DFT results

compound  space group  functional  remark  net moment per formula unit [μB]
SnAsPS  No. 31  r²SCAN+rVV10  -  0.00
TiV2NbO8  Pm  r²SCAN  another spin order may be lower  3.0
TiFeB2  No. 14  r²SCAN  another spin order may be lower  2.15
Cd5I8Br2  No. 5  PBE  -  0.00
Ta4Co7Ge6  Im-3m  r²SCAN  another spin order may be lower  8.97
La2NBr2Cl  No. 72  r²SCAN  -  0.00
Tl3Mn2ZrTe6  No. 12  r²SCAN+rVV10  -  9.27
AgScMnCl6  No. 149  r²SCAN  another spin order may be lower  5.00
FeNi  R-3m  PBEsol  -  3.14
Ti3Co2In3  P-62m  r²SCAN  -  0.00
CaAuZn  No. 62  r²SCAN  -  0.00
Ta5Au4C3  No. 166  r²SCAN  -  0.00
Na3LiNp2O6  No. 2  r²SCAN  -  0.00
BaPdP2  No. 63  PBE  -  0.00
NaV3NbO9  Pmn21  PBE+U  another spin order may be lower  3.00
Fe5RhCu2  No. 139  r²SCAN  another spin order may be lower  14.93
LaAl12O19  No. 186  r²SCAN  -  0.66
TiNbO4  No. 51  r²SCAN  another spin order may be lower  0.98
La2IrO6  P212121  r²SCAN  -  0.00
CsCaFe4As4  No. 123  r²SCAN  -  0.00
PdV2Se2S4  No. 12  r²SCAN+rVV10  -  0.00
NaMnO4  No. 88  r²SCAN  -  0.00
Na3AgO2  No. 72  HSE06  -  0.00
PdCu4  No. 65  r²SCAN  -  0.00